First-principles data

Conduction electrons in Ba2La2O5 (barium lanthanum oxide) (#62) was studied in r2SCAN+SOC, where its thermoelectric power at 900 K and a carrier density of 1e+18 cm⁻³ equals -567 uV/K, its thermoelectric power at 900 K and a carrier density of 1e+19 cm⁻³ equals -370 uV/K, its thermoelectric power at 900 K and a carrier density of 1e+20 cm⁻³ equals -183 uV/K and its thermoelectric power at 900 K and a carrier density of 1e+21 cm⁻³ equals -44 uV/K.